Calculated properties

formula & space group & method & electron MFP at room temperature from r²SCAN [nm] \\
\hline
La3Cu2Ge4 & C2/m & phonons alone in r2SCAN, at 300 K & 4.3 \\
Ni3IrZn4 intermetallic & P4/mmm & phonons alone in r2SCAN, at 300 K & 16.1 \\